TaNbCo$_{4}$ (F-43m), (1,1) superlattice; r²SCAN; formation energy -0.03 eV/atom
SnP2Se6 (R3); r²SCAN and r²SCAN+rVV10 (remark: signs depend on the cell's orientation); Pockels coefficient (r33) 4.70 pm/V; Pockels coefficient (r22) -2.15 pm/V; Pockels coefficient (r11) -0.24 pm/V; Pockels coefficient (r51) 0.13 pm/V; Pockels coefficient (r41) 0.11 pm/V; Pockels coefficient (r13) 0.09 pm/V
Ca$_{4}$BiO(PO$_{4}$)$_{3}$ (P2$_{1}$/m); r²SCAN; formation energy -2.90 eV/atom
P-3m1 ZrS$_{2}$(0001)/I4/mmm CaO$_{2}$(001) heterojunction; r²SCAN+rVV10 with HSE06 band edges; valence offset (film less substrate) -0.406 eV; conduction offset (film less substrate) -3.85 eV
CaB4S7 (Pmn21); r²SCAN; rms displacement at 298 K (S, a) 0.076 Å; rms displacement at 298 K (S, b) 0.081 Å; rms displacement at 298 K (S, c) 0.076 Å
InFeF$_{6}$ (P-1); r²SCAN; magnetic moment 0.00 μB/atom
Sr2SmSbO6 (P21/c), F on O's site, site 4e at 0.18 0.03 0.27; HSE06 (remark: 4f levels left out); transition level above valence band (+1/-1) 4.13 eV; transition level below conduction band (+1/-1) 1.50 eV
Ag$_{6}$CuF$_{12}$ (P-1); r²SCAN+U; electrons per atom (filled shells, Ag 4d) 9.5; band centre from the valence band top (filled shells, Ag 4d) -2.23 eV; electrons per atom (filled shells, Cu 3d) 9.0; band centre from the valence band top (filled shells, Cu 3d) -3.66 eV; electrons per atom (filled shells, F 2p) 5.7; band centre from the valence band top (filled shells, F 2p) -4.01 eV
RbTlCeF$_{6}$ (P4$_{2}$nm); r²SCAN; energy above hull 59 meV/atom; cohesive energy 4.66 eV/atom; density 4.34 g/cm³; formation energy with spin-orbit coupling -3.294 eV/atom
Y$_{2}$Pd$_{5}$Sn$_{2}$ (P4/mmm); r²SCAN (remark: metallic, and in good metals electrons carry most of the heat); bulk over shear modulus 3.72; longitudinal sound speed 4.16 km/s; transverse sound speed 1.85 km/s; mean sound speed 2.09 km/s; Debye temperature 230 K; minimum lattice thermal conductivity 0.60 W/(m K)
Bi$_{7}$Ta$_{3}$O$_{18}$ (P1); DD-r²SCANH with spin-orbit coupling; calculated band gap 3.89 eV
Eu3Po(SO4)4 (Pm), 151Eu Mössbauer spectrum; r²SCAN; mean isomer shift against EuF3 -10.3 mm/s
monolayer YOI stacked on monolayer ZrS$_{3}$; r²SCAN+rVV10 with HSE06 band edges; electron barrier from the lower sheet into the upper 2.21 eV
AcCoIrO$_{6}$ (P312); r²SCAN + SOC; orbital moments (spins along c, Co) 0.051 μB
AcAlIrO$_{6}$ (P312); r²SCAN; hole mass (in the ab plane) 20 m_e; hole mass (along c) 20 m_e
CuAlSn$_{2}$O$_{6}$ (R3); r²SCAN; lowest optical phonon at the zone centre (negative if imaginary) 96.74 cm⁻¹
Sr$_{3}$Sb$_{2}$O (Cmcm); r²SCAN+rVV10; nearest neighbours (Sr–O) 2.30 Å; nearest neighbours (Sr–Sb) 3.43 Å
Zr$_{6}$FeBi$_{2}$ (P-62m); r²SCAN; volume 22.3 Å³/atom
RbLi2P (R-3m, #166); MN15-L; electron effective mass 0.29 m_e
RbSrScF$_{6}$ (Imma); r²SCAN; formation energy -3.95 eV/atom
F-43m ZnS(110)/Pn-3m Cu$_{2}$O(110) heterojunction; HSE06 (remark: this method missed its lab check); valence offset (film less substrate) -1.44 eV; conduction offset (film less substrate) 0.02 eV
Pb$_{4}$TeSe$_{3}$ (Cmmm); r²SCAN+rVV10; calculated band gap 0.43 eV
TiPN$_{3}$ (Amm2), for T = 300 K; r²SCAN; frequency below which heat is carried (50%) 151 cm-1; frequency below which heat is carried (90%) 400 cm-1
amorphous (Sn$_{0.78}$Ge$_{0.22}$)O$_{2}$; r²SCAN+rVV10 (remark: a learned potential made the glass); mean Born charge (Ge) 3.68 e; mean Born charge (O) -2.02 e; mean Born charge (Sn) 4.14 e
C$_{10}$H$_{17}$NO$_{5}$S (P-1); r²SCAN+rVV10; electron density of states mass 9.3 m_e; effective density of conduction states at 300 K 7.2e+20 per cm³; distance to the next conduction band 0.03 eV; hole mass 12 m_e; hole density of states mass 10 m_e; effective density of valence states at 300 K 8e+20 per cm³
C2/m Ni$_{3}$Sn$_{4}$(100)/Pna2$_{1}$ ZnSiN$_{2}$(120) contact; r²SCAN+rVV10 with HSE06 band edges (remark: this method failed a lab check: a barrier's change between two metals on one substrate); electron barrier 2.58 eV; hole barrier 2.30 eV
CdI2-type MnI$_{2}$, for T = 300 K; r²SCAN+U+rVV10; lattice thermal conductivity (a) 2.6 W/(m K); lattice thermal conductivity (b) 2.6 W/(m K); lattice thermal conductivity (c) 0.58 W/(m K)
film of F-43m CdTe(110) on R-3 CaPtF$_{6}$(01-12); r²SCAN+rVV10; work of separation 0.181 J/m²; shortest distance across 2.47 Å; interface dipole -0.223 eV
Ba3Sb2O (Pbam), at 300 K; r²SCAN+rVV10; lattice thermal conductivity 1.2 W/(m K); isotopically pure lattice thermal conductivity 1.2 W/(m K); lattice thermal conductivity in 100 nm grains 0.92 W/(m K); lattice thermal diffusivity 0.97 mm²/s; isochoric heat capacity 1.19 MJ/(m³ K); heat capacity weighted anharmonic linewidth percent of frequency 2.3
Y$_{2}$BiO$_{2}$ (1 0 5) surface (I4/mmm); r²SCAN; surface energy 1.04 J/m2
KMn$_{2}$PdBr$_{8}$ (P-1); r²SCAN+U+rVV10; nearest neighbours (Mn–Br) 2.44 Å; nearest neighbours (Pd–Br) 2.48 Å; nearest neighbours (K–Br) 3.52 Å
Ag$_{2}$InGaF$_{6}$ (C2/m); r²SCAN+SOC; volume 13.7 Å³/atom